{"formula": "TlCe(SO4)2", "sg": "R-3m", "xc": "r²SCAN+U shifted to the HSE06 gap", "static refractive index n(0)": 1.70, "high-frequency dielectric constant": 2.88, "RI at 589 nm": 1.71, "long-wavelength Δn": 0.004, "birefringence at 589 nm": 0.004, "Abbe number Vd": 74}
{"formula": "double perovskite LiLa2IrO6", "case": "(001) face, top layer La2O2, then 2 O, from the bulk band edges", "xc": "r²SCAN", "conduction band minimum below the vacuum level [eV]": 2.96}
{"formula": "ZnTa4Te4Se4", "sg": "F-43m", "xc": "r²SCAN+rVV10", "avg. Bader vol. (Zn) [Å3]": 16.1, "avg. Bader vol. (Ta) [Å3]": 15.0, "avg. Bader vol. (Te) [Å3]": 32.6, "avg. Bader vol. (Se) [Å3]": 28.8}
{"formula": "AlBAs2", "sg": "P-4m2", "case": "uniaxially strained by +0.8% along [001]", "xc": "r²SCAN", "a-axis length [Å]": 3.652, "c-axis lattice parameter [Å]": 5.460, "ρ_calc [g/cc]": 4.279, "nearest-neighbor distance averaged over all atoms [Å]": 2.225, "shortest B–neighbor distance in the first coordination shell [Å]": 2.164, "first-shell B bond distance (max.) [Å]": 2.164}
{"formula": "Zr5AgSb3", "sg": "P63/mcm", "xc": "r²SCAN", "density of states at the Fermi level [per eV per atom]": 0.49}
{"formula": "Tl3AsSe3", "sg": "R3m", "xc": "r²SCAN+rVV10", "constant-volume specific heat (Cv, 298 K) [J/g·K]": 0.184}
{"formula": "MgSb2Te4", "sg": "C2/m", "xc": "r²SCAN+rVV10", "single-crystal elastic constant C46 [GPa]": 5.3}
{"formula": "MgPd2Sn2", "sg": "Pmmn", "xc": "r²SCAN", "bulk elastic modulus [GPa]": 99}
{"formula": "BaCu2SnS4", "sg": "P3121", "xc": "r²SCAN", "shear modulus μ [GPa]": 27.8, "E-modulus [GPa]": 72.2, "Poisson ratio": 0.30, "ρ_calc [g/cc]": 4.58, "K [GPa]": 59.0, "elastic anisotropy index Aᵁ": 0.01, "lab value": "BaCu2SnS4 (trigonal, P31): density = 4.582 g/cm³ (calculated from X-ray cell)"}
{"formula": "Sc2RuGa", "sg": "P4/mmm", "xc": "r²SCAN", "modulus of the ruthenium nuclear quadrupole coupling e²Qq/h [MHz]": 42.2, "highest pure quadrupole resonance frequency of ruthenium [MHz]": 12.7, "zz component of the Ga electric-field-gradient tensor in its principal axis system [×10²¹ V/m²]": 0.34, "electric field gradient asymmetry η at the gallium nucleus": 0.00, "modulus of the gallium nuclear quadrupole coupling e²Qq/h [MHz]": 1.40, "highest pure quadrupole resonance frequency of gallium [MHz]": 0.701}
{"formula": "WVMoCr", "sg": "P4mm", "xc": "MACE-MPA-0 (machine-learned potential)", "Γ-point frequency of the computational cell's topmost phonon branch [cm⁻¹]": 319.1, "E_mix (ref. WMo2Cr and WV2Cr, both P4mm) [meV/atom]": -45.51}
{"formula": "ordered FeTe0.25Se0.75", "sg": "Amm2", "xc": "r²SCAN+rVV10", "mean vibrational wavenumber of the Fe sublattice [cm⁻¹]": 189, "mean vibrational wavenumber of the Te sublattice [cm⁻¹]": 115, "mean vibrational wavenumber of the Se sublattice [cm⁻¹]": 150}